Calculated properties

Interstitial H in Cu2SiSe3 in Cc was studied in the study of a defect in DD-RSH-CAM (with r²SCAN's lattice and size correction), where its DD-RSH-CAM donor ionization energy equals 1.24 eV, its acceptor charge transition level (CTL) of the defect above EV in DD-RSH-CAM equals 0.79 eV, its distance of the deepest charge transition level from the closer band edge, calculated with DD-RSH-CAM equals 0.79 eV and its ΔE_form(H_i, q = +1, EF = E_VBM) from DD-RSH-CAM with a H2(g) reservoir equals 0.96 eV.